DFT results

LuTiSi (P4/nmm) by r2SCAN+SOC => conventional cell volume (Z = 2) 116.0 Å³, volume per atom 19.33 Å³
CaUF6 (P2_1/m, #11) by r2SCAN+U => cell volume V 205.9 Å³, number of formula units Z 2, volume per atom 12.87 Å³